crystal; symmetry; functional; remark; result
Al2MoF9; P-3m1; HSE06; -; largest sphere-integrated Mo moment magnitude 1.75 μ_B
AgTaO3/Ba0.5Sr0.5Sn0.5Ti0.5O3 heterojunction grown on AgTaO3(001); -; a dielectric-dependent hybrid with spin–orbit coupling; this method failed a lab check: barrier for electrons; CBO (Ba0.5Sr0.5Sn0.5Ti0.5O3 relative to AgTaO3) 1.171 eV
BaGaAlO4; C2; r²SCAN; signs depend on the cell's orientation; "piezoelectric constant e14 -0.25 C m⁻²; piezoelectric constant e16 -0.49 C m⁻²; piezoelectric constant e21 -0.42 C m⁻²; piezoelectric constant e22 -0.95 C m⁻²; piezoelectric constant e23 -0.14 C m⁻²; piezoelectric constant e25 -0.26 C m⁻²"
RbAgTe; Pmma; r2SCAN+rVV10; -; "electron effective mass along [100] 0.21 m_e; electron effective mass me* along the b direction 0.91 m_e; effective mass of electrons along the crystallographic c axis 1.0 m_e"